Computed values

Crystal & Space group & Theory & Result \\
\hline
NbAs & R3m & r2SCAN meta-GGA & volume of the conventional unit cell (hexagonal axes, Z = 6) 214.1 Å³ \\
Mg11Al6Ti6O32 & R-3m & HSE06 hybrid DFT & volume of the conventional unit cell (hexagonal axes, 165 atoms) 1701 Å³; volume per atom 10.31 Å³ \\